Simulation summary

crystal; symmetry; case; functional; remark; result
RuIr3O8; Immm; -; DFT-r2SCAN; -; bulk modulus B 289 GPa
La₂Si₂O₇; P1, no. 1; Zr at the La position (Zr_{La}), 1a site, fractional coordinates 0.31, 0.0, 0.49, growth limit where the defect forms most readily; r2SCAN with HSE06 band edges; further charges may be stable; "defect formation energy at the valence band maximum (q = +1) -2.92 eV; defect formation energy at the valence band maximum (q = 0) 2.04 eV"
C6H8N10O10; P-1; -; r2SCAN+rVV10; -; "m*_DOS (electrons) 5.8 m₀; Nc at 300 K 3.5e+20 per cm³; energy separation between the two lowest conduction bands 0.10 eV; effective mass of holes 3.3 m₀; effective hole mass for density of states calculations 8.9 m₀; VB effective density of states at 300 K 6.6e+20 per cm³"
thallium indium disulfide (0001)/lutetium pyrosilicate (110) interface; -; -; r2SCAN+rVV10 with HSE06 band edges; -; "valence-band offset (TlInS₂ minus Lu₂Si₂O₇) 3.69 eV; conduction-band offset (TlInS₂ minus Lu₂Si₂O₇) -2.25 eV"
Ti4Co7Ge6; Im-3m; -; DFT-r2SCAN; metallic, and in good metals electrons carry most of the heat; "ratio of bulk to shear moduli (K/G) 1.62; longitudinal sound velocity 6.36 km/s; S-wave velocity VS 3.70 km/s; Debye-averaged speed of sound 4.10 km/s; θD 520 K; minimum lattice thermal conductivity κ_min 1.4 W m⁻¹ K⁻¹"
CrPd₅Te; P4/mmm, no. 123; -; MACE-MPA-0 (machine-learned potential); -; formation enthalpy -0.15 eV per atom
NaAlSe₂; P-3m1, no. 164; -; DFT-PBEsol; -; "reciprocal of the direction-averaged inverse hole effective mass 0.524 m₀; polycrystalline shear modulus in the Voigt-Reuss-Hill approximation 31.02 GPa; polycrystalline Young's modulus (Hill) 77.38 GPa; elastic stiffness coefficient c11 112.0 GPa; elastic stiffness coefficient c12 36.82 GPa"
Si₂GeSn; Cm, no. 8; uniaxially strained by -0.5% along [010]; PET-OMAD-S (machine-learned potential); -; lowest zone-center optical phonon frequency (negative if imaginary) 37.30 cm^-1